Compound  Symmetry  System  Theory  Result
Ge2Ni2Sr  I4/mmm, no. 139  no spin  r2SCAN  E_form -0.5 eV/atom
C6H9ClCuN2O4  P-1  -  r2SCAN+rVV10  separation of the two highest valence bands in the VBM spin channel 0.06 eV